Calculated properties

| compound | space group | method | volume of the conventional unit cell [Å³] | number of atoms in the cell |
|---|---|---|---|---|
| Co₃Ni | Pm3̄m, no. 221 | r2SCAN | 42.79 | 4 |